Li4BH10N3 [I213] was studied in r²SCAN, where its principal component of the electric field gradient at the boron site equals -0.063 ×10²¹ V/m², its η of the EFG at B equals 0.00, its modulus of the boron nuclear quadrupole coupling e²Qq/h equals 0.061 MHz, its maximum boron nuclear quadrupole resonance (NQR) frequency equals 0.031 MHz, its principal component of the electric field gradient at the nitrogen site equals -7.45 ×10²¹ V/m² and its η of the EFG at N equals 0.81.

Within PET-MAD-S 1.6 (machine-learned potential), a neutral Zr vacancy in HfZrAsP [R3m] (28-atom cell, from the pure elements) is found to have a defect formation enthalpy ΔHf of 3.2 eV.

Within r2SCAN+rVV10, Bi4La4O3S8F [I-42m] is found to have a formation enthalpy of -2.0 eV per atom.

Within r2SCAN+rVV10, the Cr (110)–BaO (001) (rock salt structure) interface is found to have an interfacial separation of 2.46 Å.

Within r2SCAN+rVV10, MgBeSn2Sb4 [I-4] is found to have a G-modulus of 24 GPa and a Young's modulus E of 62 GPa.

Within r2SCAN+rVV10, Zr2NpK2S6 [C2/m] is found to have a magnetic moment per atom of 0.0 μ_B/atom.

IrMo5Ta6 [Immm] was studied in r²SCAN, where its tantalum 5d occupation number per atom equals 3.9, its occupied Ta 5d band centre relative to EF equals -2.42 eV, its molybdenum 4d occupation number per atom equals 5.4, its occupied Mo 4d band centre relative to EF equals -2.15 eV, its iridium 5d occupation number per atom equals 7.8 and its occupied Ir 5d band centre relative to EF equals -3.79 eV.

The (001) surface of Sc5S2 [C2/c] (slab thickness = 6.2 Å) was studied in HSE, where its theoretical band gap equals 0.0 eV.

Within r²SCAN, CdSeO3 [Pnma] is found to have a Cd-projected mean phonon frequency of 118 cm^-1, a Se-projected mean phonon frequency of 256 cm^-1 and an O-projected mean phonon frequency of 416 cm^-1.

Rb3Na3ZnF8 [R-3m] was studied in r²SCAN, where its formation enthalpy equals -2.8 eV per atom.

Within r²SCAN, WNb2Ta5 [Pbam] is found to have a plasma energy of 3.70 eV, a √⟨v_F²⟩ of 3.10 ×10⁵ m/s, a λ × ρ0 of 12.5 ×10⁻¹⁶ Ω m², a minimum plasma frequency of 3.53 eV, a largest principal plasma frequency of 3.85 eV and a ρ × λ (best axis) of 11.4 ×10⁻¹⁶ Ω m².

The oxygen vacancy (VO) in monazite-type BiAsO4 (Wyckoff position 4e at (0.36, 0.6, 0.03)) was studied in DD-RSH-CAM, where its charge-state transition level (2+/0) referenced to the VBM equals 3.15 eV, its charge-state transition level (2+/0) under the CBM equals 2.67 eV, its charge-state transition level (0/2-) referenced to the VBM equals 4.35 eV and its charge-state transition level (0/2-) under the CBM equals 1.47 eV.

Within LAK, WAl3 [I4/mmm] is found to have a N(E) within ~0.2 eV of EF of 0.584 states/eV per atom and a mean magnitude of the group velocity on the Fermi surface of 4.476 10⁵ m/s.

Pd3In2Bi2 [R-3m] was studied in r2SCAN+rVV10, where its modulus of the bismuth nuclear quadrupole coupling e²Qq/h equals 350 MHz and its maximum bismuth nuclear quadrupole resonance (NQR) frequency equals 58.4 MHz.

SnGeS4 [C2/m] was studied in r2SCAN+rVV10, where its convex hull distance ΔE_hull equals 82 meV/atom, its crystal binding energy relative to isolated atoms equals 3.68 eV per atom, its D_calc equals 4.12 g/cm^3 and its heat of formation with spin-orbit effects included equals -0.376 eV per atom.

MgScTiCSn [Pmmm] (uniaxial [010] strain of +2.25%) was studied in DFT-LDA, where its cell volume per atom equals 16 Å3/atom.

ZnInON [Pmc21] (at 300 K) was studied in r²SCAN, where its cubic force at classical thermal amplitudes (% of harmonic) equals 19, its percentage of the inverse lifetime of heat-carrying phonons due to four-phonon collisions equals 9 and its Wigner coherence term as a percentage of total κL equals 1.

Within r²SCAN, SnInNb6 [Pm-3] is found to have a tin 5s occupation number per atom of 1.2, an occupied Sn 5s band centre relative to EF of -8.34 eV, a tin 5p occupation number per atom of 2.8 and an occupied Sn 5p band centre relative to EF of -3.21 eV.

Within r²SCAN, CuNaF5 [C2/c] is found to have an effective mass of electrons of 1.20 mₑ.

Within r2SCAN + spin-orbit coupling, Ba2Bi2O2S3 [C2/m] is found to have a valence-band spin-splitting energy of 0.00 meV, a valence-band spin-splitting strength αv of 0.00 eV Å, a spin splitting ΔCB of 0.00 meV and a spin-splitting parameter α of the conduction band of 0.00 eV Å.

Within r²SCAN, IrRhBa2 [Amm2] is found to have an electronic DOS at the Fermi energy of 0.51 per eV per atom.

Within r²SCAN, GaZn4Ag4 [I4/mmm] is found to have a ⟨q_Bader⟩(Ag) of -0.22 e, a ⟨q_Bader⟩(Zn) of 0.16 e and a ⟨q_Bader⟩(Ga) of 0.21 e.

Bi3Sb [R3m] was studied in r2SCAN+rVV10, where its plasma energy equals 1.31 eV, its √⟨v_F²⟩ equals 6.01 ×10⁵ m/s, its λ × ρ0 equals 183 ×10⁻¹⁶ Ω m², its minimum plasma frequency equals 1.28 eV, its largest principal plasma frequency equals 1.37 eV and its ρ × λ (best axis) equals 164 ×10⁻¹⁶ Ω m².

Within r2SCAN+rVV10, MoTa4Se10 [R3m] is found to have a cell volume per atom of 22 Å3/atom.